Computed values

RhIrS3 in R-3, temperature: 300; Boltzmann equation in PET-MAD, on a structure that the potential relaxed and DFT didn't; average lattice thermal conductivity at 300 K from the Boltzmann transport equation with a machine-learned potential 15.67 W m⁻¹ K⁻¹; phonon thermal conductivity in the direction of highest conductivity at 300 K from Boltzmann transport calculations with an ML potential 15.94 W m⁻¹ K⁻¹; lowest principal lattice thermal conductivity (LTC) at 300 K from a phonon BTE calculation with a machine learning potential (MLP) 15.54 W m⁻¹ K⁻¹; lattice thermal conductivity anisotropy ratio κ_max/κ_min at 300 K (BTE, machine-learned potential) 1.03; isotopically pure mean κL at 300 K (MLIP, BTE) 15.75 W m⁻¹ K⁻¹; mean relative phonon linewidth at 300 K (BTE, machine-learning potential) 0.45 %